DFT results

film of orthorhombic tin monosulfide (100) on monoclinic CuNbO3(021)
functional: r2SCAN+rVV10 with HSE06 band edges
valence band discontinuity ΔEv (positive if higher in SnS): 1.03 eV

MnRhSb (F-43m, no. 216)
functional: PBEsol
electron-phonon mass enhancement parameter λ of minority-spin carriers: 0.20
minority-spin transport electron-phonon coupling constant: 0.20

Cd2HfTiO6 (R3, no. 146), -1.5% uniaxial strain along [0001]
functional: HSE06+BSE
BSE refractive index at 589 nm: 2.301

Cs2NaAsO4 (P2_1/m, no. 11), at 300 K
functional: r2SCAN
a-axis phonon thermal conductivity κph: 0.85 W/m·K
κL along b: 0.91 W/m·K
c-axis lattice thermal conductivity: 0.76 W/m·K

K2LiAlP2 (Ibam, no. 72)
functional: r2SCAN
average on-site force constant of K: 36 N/m
average on-site force constant of Li: 42 N/m
average on-site force constant of Al: 152 N/m
average on-site force constant of P: 114 N/m

C2H6N6O2 (Cc, no. 9)
functional: r2SCAN+rVV10
me* at 6° from the ab-plane normal: 12 m_0
effective electron mass in the b direction: 36 m_0
electron effective mass along a direction 6° from [100]: 46 m_0

CaInLiS3 (C2/m, no. 12)
functional: WC
remark: doubtful
hole conductivity effective mass (directional harmonic mean): 1.281 m_0

ScAg5Zn2 (Amm2, no. 38)
functional: r2SCAN
imaginary part of the dielectric constant due to interband transitions at 0.5 eV: 125
imaginary part of the dielectric constant due to interband transitions at 0.75 eV: 56
imaginary part of the dielectric constant due to interband transitions at 1 eV: 42
imaginary part of the dielectric constant due to interband transitions at 1.25 eV: 34
imaginary part of the dielectric constant due to interband transitions at 1.5 eV: 22
imaginary part of the dielectric constant due to interband transitions at 2 eV: 14

C4H10I3NZr (P-1, no. 2)
functional: r2SCAN+rVV10
modulus of rigidity (G): 5.7 GPa
Young modulus: 14.0 GPa
Poisson's ratio: 0.23
theoretical density: 3.26 g cm⁻³
bulk modulus B: 7.8 GPa
elastic anisotropy (universal index): 1.0

ScAg2Ga (P4/mmm, no. 123), on the lattice of ScPd2Ga
functional: HSE06
calculated band-gap energy: 0.00 eV

U2TlSe6 (Immm, no. 71), +3.6% biaxial strain in the (001) plane, other dimensions held
functional: PBEsol
mean NN distance: 2.900 Å
shortest U nearest-neighbour distance: 2.851 Å
maximum first-shell bond length around uranium: 2.996 Å

NbP2 (C2/m, no. 12), (10-1) facet
functional: r2SCAN
surface formation energy: 1.23 J/m2

Ba2Pa(SH)S4 (Cmc21)
functional: r2SCAN+rVV10
Ba 5p orbital occupancy per atom: 6.0
VBM-referenced center of mass of the occupied Ba 5p partial DOS: -11.79 eV
Pa 6d orbital occupancy per atom: 2.8
Pa 5f orbital occupancy per atom: 1.7
VBM-referenced center of mass of the occupied Pa 5f partial DOS: -1.02 eV
H 1s orbital occupancy per atom: 0.6

Rb5LiNiSi2O8 (C2/c), at 300 K
functional: r2SCAN+U
phonon thermal conductivity in the a direction inside one 100 nm grain: 1.0 W/m·K
lattice thermal conductivity along the b axis within a single 100 nm grain: 0.52 W/m·K
κL along c in a single 100 nm grain: 0.77 W/m·K

Zr3Ru3GeSi2 (P-62m, no. 189)
functional: SevenNet-0 (machine-learned potential)
bulk modulus B: 186 GPa

In0.25Al0.75As0.9375P0.0625/Al0.1875Ga0.8125As0.8125P0.1875 heterostructure, coherently strained to (001)-oriented GaAs
functional: HSE06 + spin-orbit coupling
conduction band discontinuity ΔEc (positive if higher in Al0.1875Ga0.8125As0.8125P0.1875): 0.076 eV
valence band discontinuity ΔEv (positive if higher in In0.25Al0.75As0.9375P0.0625): -0.199 eV
calculated band gap Eg of In0.25Al0.75As0.9375P0.0625: 1.807 eV
calculated band gap Eg of Al0.1875Ga0.8125As0.8125P0.1875: 1.684 eV

Ag3PtF7 (Cm, no. 8)
functional: r2SCAN
static dielectric constant ε0: 8.8

Sr2B5O9(OH)·H2O (P1, no. 1), lithium replacing strontium, site 1a at 0.0 0.81 0.48, in the growth that favours it most
functional: r2SCAN with HSE06 band edges
remark: further charges may be stable
defect formation energy at the valence band maximum (q = 0): 1.43 eV
defect formation energy at the valence band maximum (q = -1): 3.68 eV

Hf3Ti3GaSb2 (P-62m, no. 189)
functional: r2SCAN
real part of the dielectric constant at a wavelength of 633 nm: 0.04
imaginary permittivity ε″ at 633 nm: 19

RuCo2NiAl4 (P4/mmm, no. 123), -1.2% biaxial strain in the (100) plane
functional: r2SCAN
total magnetic moment per atom: 0.11 μ_B/atom

perovskite YGaO3, vacant gallium site
functional: r2SCAN with HSE06 band edges
remark: further charges may be stable
unpaired-electron count n_unp at a net charge of +1: 0.00
unpaired-electron count n_unp at a net charge of -2: 1
unpaired-electron count n_unp at a net charge of -3: 0.00

NiPdSb6 (C2/m, no. 12), (100) facet, no spin
functional: r2SCAN+rVV10
surface formation energy: 0.68 J/m2

LiAgHg2Br6 (R-3)
functional: r2SCAN+rVV10
distance between the nearest mercury and bromine atoms: 2.57 Å
distance between the nearest lithium and bromine atoms: 2.70 Å
distance between the nearest silver and bromine atoms: 2.83 Å

La8CoIn2 (C2/m, no. 12)
functional: r2SCAN
distance between the nearest lanthanum and cobalt atoms: 2.52 Å
La–La nearest-neighbor distance: 2.99 Å
distance between the nearest lanthanum and indium atoms: 3.41 Å

K3(BF4)F2 (Cmc2_1, no. 36)
functional: r2SCAN
electron band mass: 0.62 m_0

ZrTaNi2 (Amm2, no. 38)
functional: r2SCAN
electric field gradient (EFG) Vzz at zirconium nuclei: 4.05 ×10²¹ V/m²
asymmetry parameter η of the Zr EFG tensor: 0.77
absolute value of eQV_zz/h at the zirconium nucleus: 17.2 MHz
highest-frequency Zr NQR line: 4.74 MHz
electric field gradient (EFG) Vzz at tantalum nuclei: 5.73 ×10²¹ V/m²
asymmetry parameter η of the Ta EFG tensor: 0.92

BaNi3As3 (Pm-3n, no. 223)
functional: r2SCAN
imaginary part of the dielectric constant due to interband transitions at 0.5 eV: 61
imaginary part of the dielectric constant due to interband transitions at 0.75 eV: 47
imaginary part of the dielectric constant due to interband transitions at 1 eV: 34
imaginary part of the dielectric constant due to interband transitions at 1.25 eV: 34
imaginary part of the dielectric constant due to interband transitions at 1.5 eV: 31
imaginary part of the dielectric constant due to interband transitions at 2 eV: 9.4

Au4Al (Cmmm, no. 65)
functional: r2SCAN
Au 5d orbital occupancy per atom: 9.7
centre of gravity of the occupied Au 5d states with respect to the Fermi energy: -4.62 eV
Al 3p orbital occupancy per atom: 2.5
centre of gravity of the occupied Al 3p states with respect to the Fermi energy: -4.29 eV

PdCuAs (I4mm)
functional: r2SCAN
R(450 nm): 55 %
R(550 nm): 53 %
R(633 nm): 53 %
R(650 nm): 53 %

Sr2Au (Pnnm, no. 58), -1.2% biaxial strain in the (010) plane
functional: r2SCAN
softest optical mode frequency at q = 0 (negative if unstable): 41.03 cm-1

LaSbO4 (P21/c)
functional: r2SCAN
rate of change of the band gap with pressure: 38.8 meV/GPa
calculated volume deformation potential of the band gap aV: -5.62 eV
bulk modulus B: 145 GPa

film of bcc niobium(110) on α-ThSiO4(110)
functional: r2SCAN+rVV10
shortest nearest-neighbor distance across the interface: 2.10 Å
interfacial dipole: 1.07 eV